DFT results

Ba₂CuP₂O₈, (001)-oriented slab, ca. 13 Å thick, outermost oxygen exchanged for selenium; HISS; ionisation energy 6.85 eV
CdZn₃S₂Te₂ [#156], (11-20) surface plane, 8.3-Å-thick slab; HISS+SOC; surface ionisation energy 6.10 eV
BaAl2Se4 [P4/nbm], (110) surface, ending in half a plane of Ba over Se, from the bulk band edges; HSE06; surface ionisation energy 4.64 eV
Sr3NiPtO6 [R-3c], (10-11) surface, ending in Sr over O, from the bulk band edges; r²SCAN+U; surface ionisation energy 3.85 eV
Ca5S4Se [C2/m], (100) surface, 11.6 Å film; HSE06; surface ionisation energy 4.30 eV
In7Te10 [R32], (10-11) surface, ending in InTe1.5 (out of In2Te2) over Te, from the bulk band edges; HSE06; surface ionisation energy 5.70 eV
K₂Fe(SO₄)₂·6H₂O [#14], (001) surface plane, terminated by H (out of OH₂), with H, OH (out of OH₂), 2 O, H, K, SO₂H, O, H, FeO₂, H, O, SO₂H, K, H, 2 O, OH₂, H, H, OH₂ and 2 O beneath, from the bulk band edges; r²SCAN+U; surface ionisation energy 5.16 eV
IrSiSe [#14], (001) surface plane, Se-terminated, with Si beneath, from the bulk band edges; HSE06; surface ionisation energy 5.73 eV
LaPS [#62], (100) surface plane, P-terminated, with LaS beneath, from the bulk band edges; r2SCAN; surface ionisation energy 3.98 eV
YAlS3 [Pnma], (121) surface, ending in S (out of 3 S) over 2 S (out of 3 S) and S, from the bulk band edges; HSE06; surface ionisation energy 6.57 eV
In₅As₃S₃ [#25], (110) surface plane, terminated by half a layer of In, with S beneath, from the bulk band edges; HSE06; surface ionisation energy 5.66 eV
orthorhombic ZnGeN₂, (010) surface plane, 6.4-Å-thick slab; PBEsol; surface ionisation energy 6.03 eV
TlPS3 [Immm], (110) surface, 15.4 Å film; HISS (remark: doubtful: the k-points may have missed a band edge, or a crossing of bands); surface ionisation energy 6.71 eV
BeGeAs₂ [#122], (110) surface plane, As-terminated, with BeGe beneath, from the bulk band edges; HSE06; surface ionisation energy 5.36 eV
BiNbO4 [C2/c], (110) surface; r2SCAN; surface ionisation energy 6.11 eV
ScRhZn₄ intermetallic [#216], (111) surface plane, terminated by 3 Zn, with Rh beneath, from the bulk band edges; r2SCAN; surface ionisation energy 4.06 eV